Computed values

crystal & space group & method & result \\
\hline
Cd2(C4O4)(OH)2 & Pbca & r2SCAN+rVV10 shifted to the HSE06 gap & long-wavelength limit of the optical refractive index n$_∞$ 1.86; optical permittivity ε$_{opt}$ 3.45; n(589 nm) 1.91; Δn(λ → ∞) 0.240; birefringence (λ = 589 nm) 0.275; Abbe number 21 \\
LaBi2O4I & P4/mmm & r2SCAN & ⟨q$_{Bader}$⟩(La) 2.19 e; ⟨q$_{Bader}$⟩(Bi) 1.83 e; ⟨q$_{Bader}$⟩(O) -1.30 e; ⟨q$_{Bader}$⟩(I) -0.65 e \\